First-principles data

With PET-OMAD-S (machine-learned potential), we obtain for Ca3 O14 Sr3 V4 (Cmmm) a conventional cell volume (48 atoms) of 558.0 Å³.
With DFT (r2SCAN), we obtain for PbGeSe2 (P4/nmm) a cell volume of 215.3 Å³ and a number of formula units Z of 2.
With DFT (PBEsol), we obtain for Fe1 O12 Pb4 Ru1 Ta2 (I4/mmm) a volume of the conventional unit cell of 509.2 Å³ and a number of formula units Z of 2.
With r²SCAN+U, we obtain for F1 Mo2 O4 (C2/c) a cell volume V (28 atoms) of 443.5 Å³.
With r²SCAN+rVV10, we obtain for C$_{16}$H$_{17}$NO$_{2}$S (P-1) a unit cell volume of 663.8 Å³, a number of atoms in the cell of 74 and a volume per atom of 8.970 Å³.
With DFT (r2SCAN), we obtain for Al1 Po6 Y3 (Cmc2$_{1}$) a volume of the unit cell of 1421 Å³, a number of formula units Z of 4 and a volume per atom of 35.52 Å³.
Calculations on Hf2MnIr (Fm-3m) with DFT (r2SCAN) yield a unit cell volume of 263.5 Å³ and a number of formula units Z of 4.
Calculations on HfO2 (P42/nmc) with PET-MAD-S 1.6 (machine-learned potential) yield a volume of the unit cell of 66.70 Å³ and a number of atoms in the cell of 6.
With DFT (PBEsol), we obtain for Zn2TiSnO6 (R3) a unit cell volume (hexagonal axes) of 325.2 Å³, a number of atoms in the cell of 30 and a volume per atom of 10.84 Å³.
With hybrid DFT (HSE06), we obtain for Hf3 K1 O24 V8 (P1) a unit cell volume of 510.1 Å³, a number of atoms in the cell of 36 and a volume per atom of 14.17 Å³.
Calculations on Ge2 In4 La2 Rh1 (I4/mmm) with DFT (PBEsol) yield a cell volume of 425.1 Å³ and a number of formula units Z of 2.
Calculations on baddeleyite (ZrO$_{2}$) with vdW-DF2 yield a unit-cell volume of 151.2 Å³ and a number of atoms in the cell of 12.
Calculations on Cu2 O5 Zr1 (C2/m) with DFT (r2SCAN) yield a volume of the unit cell of 397.8 Å³ and a number of formula units Z of 4.
Calculations on wurtzite ZnS (P63mc) with hybrid DFT (HSE06) yield a cell volume of 79.91 Å³ and a number of formula units Z of 2.
Calculations on HoHO (F-43m) with DFT (r2SCAN) yield a unit cell volume of 143.3 Å³ and a number of formula units Z of 4.
With hybrid DFT (HSE06), we obtain for O7 Si2 Sn1 Zr1 (C2) a cell volume V (22 atoms) of 281.9 Å³.
Calculations on BaPd2AsBi (Fmmm) with DFT (PBEsol) (remark: doubtful: it relaxed to a cell whose proportions differ from the given one's by over 8%) yield a unit cell volume of 925.0 Å³, a number of atoms in the cell of 40 and a volume per atom of 23.12 Å³.
With rev-vdW-DF2, we obtain for Ba2 Bi1 O8 Sb3 (Cm) a unit cell volume of 571.8 Å³, a number of atoms in the cell of 28 and a volume per atom of 20.42 Å³.
With SevenNet-l3i5 (machine-learned potential), we obtain for Ga1 O8 Si2 V1 (I-4m2) a unit cell volume (24 atoms) of 235.0 Å³ and a volume per atom of 9.793 Å³.
With HSE06+D3, we obtain for graphite (C) (P63/mmc) a unit cell volume (4 atoms) of 35.12 Å³.
With DFT (r2SCAN), we obtain for In1 O4 Sc1 Zn1 (R3m) a unit cell volume (hexagonal axes, 21 atoms) of 266.6 Å³ and a volume per atom of 12.70 Å³.
With r²SCAN+rVV10, we obtain for F6 Gd1 Na1 Rb2 (I4/m) a unit cell volume of 343.8 Å³ and a number of atoms in the cell of 20.
Calculations on B33 HfNi (Cmcm) with DFT (r2SCAN) yield a volume of the unit cell of 127.8 Å³ and a number of formula units Z of 4.
Calculations on HfZrN2 (P-6m2) with PET-MAD-S 1.6 (machine-learned potential) yield a unit cell volume of 188.5 Å³, a number of formula units Z of 4 and a volume per atom of 11.78 Å³.